Calculated properties

compound & symmetry & method & remark & magnetic moment [μB/formula unit] \\
\hline
Co2H & Pn-3m & DFT-r2SCAN & - & 3.07 \\
PdCo$_2$Ni & P4/mmm & DFT-r2SCAN & doubtful & 4.92 \\
CrNi$_2$Al & Fm$\bar{3}$m & MGGAC & another spin order may be lower & 4.72 \\
YAG (yttrium aluminium garnet) & Ia$\bar{3}$d & DFT-r2SCAN & - & 0.00 \\
Cr$_3$Co & Pm$\bar{3}$n & LDA (VWN) & - & 0.98 \\
Co2PtNi & I4/mmm & DFT-PBEsol & another spin order may be lower & 4.56 \\
Zr$_2$S & P6$_3$/mmc & r2SCAN+rVV10 & - & 0.00 \\
TaNb5WBi & Pmm2 & DFT-r2SCAN & - & 0.00 \\
HfSe & P6$_3$/mmc & DFT-PBE & - & 0.00 \\
Y$_4$PdGa$_3$ & Pmm2 & DFT-r2SCAN & - & 0.00 \\
Y$_2$MnSe$_3$S & R$\bar{3}$m & DFT-r2SCAN & another spin order may be lower & 5.00 \\
Mn$_2$ZnAs$_2$ & P$\bar{3}$m1 & SCAN & in its own antiferromagnetic order & 0.00 \\
TiPS3 & R-3 & PBE+D3(BJ) & another spin order may be lower & 0.64 \\
Ti$_7$P$_4$ & C2/m & DFT-r2SCAN & the magnetic order is undecided & 0.39 \\
Ge$_2$Te$_3$ & P$\bar{3}$1m & optB86b-vdW & - & 0.00 \\
Be$_2$TiO$_4$ & Fdd2 & DFT-r2SCAN & - & 0.00 \\